crystal & symmetry & functional & C33 [GPa] & C44 [GPa] & ν (Hill average) & longitudinal sound velocity v_l (polycrystalline) [km s⁻¹] & transverse sound velocity v_t of the polycrystalline aggregate [km s⁻¹] & Debye temperature Θ_D from the average sound velocity [K] \\
\hline
ZnAuPd2 & No. 123 & HSE & 172.1 & 84.36 & 0.367 & 4.036 & 1.851 & 249.6 \\